[PET-OMAD-S (machine-learned potential)] Ca₂Pd₂Ag (C2/m): Γ-point frequency of the computational cell's topmost phonon branch = 218.9 cm-1
[HSE06] Cs₂NiPdCoS₄ (C2/m): Γ-point frequency of the computational cell's topmost phonon branch = 380.9 cm-1, maximum local spin moment = 1.103 Bohr magnetons, ΔE_mix vs. Fmmm Cs₂Pd₂CoS₄ and Fmmm Cs₂Ni₂CoS₄ = -2.596 meV per atom
[GFN1-xTB (tight binding)] Ni₃PtSi₈ (Pm3̄m): Γ-point frequency of the computational cell's topmost phonon branch = 260.5 cm-1
[PBEsol] AgBC₄P₃N (R3m): Γ-point frequency of the computational cell's topmost phonon branch = 2258 cm-1
[HSE06] BaMgSeS (Pmm2): Γ-point frequency of the computational cell's topmost phonon branch = 321.8 cm-1, ΔE_mix vs. Pmmn BaMgS₂ and Pmmn BaMgSe₂ = 16.07 meV per atom
[r2SCAN] ordered GaAs₀.₇₅P₀.₂₅ (Amm2): Γ-point frequency of the computational cell's topmost phonon branch = 360.9 cm-1, ΔE_mix vs. P42/mnm GaAs and P42/mnm GaP = 5.688 meV per atom
[r2SCAN+D3(BJ)] SnPtS3Te (Pm): Γ-point frequency of the computational cell's topmost phonon branch = 330.1 cm-1
[HSE06] ZrSn₃O₈ (Cm): Γ-point frequency of the computational cell's topmost phonon branch = 883.8 cm-1, ΔE_mix vs. C2/m SnO₂ and C2/m ZrO₂ = -1.765 meV per atom
[PET-OMat-S (machine-learned potential)] PbGe2Se3 (Cmcm): Γ-point frequency of the computational cell's topmost phonon branch = 163.2 cm-1
[PBEsol] SrMgZn₂H₇F (Amm2): Γ-point frequency of the computational cell's topmost phonon branch = 1600 cm-1
[r2SCAN] ordered Sn₀.₅Si₀.₅C (Cm): Γ-point frequency of the computational cell's topmost phonon branch = 925.0 cm-1, ΔE_mix vs. Imm2 SiC and Imm2 SnC = 88.82 meV per atom
[PBEsol] Ba₄SrAu₂S₂O₆ (C2/m): Γ-point frequency of the computational cell's topmost phonon branch = 521.3 cm-1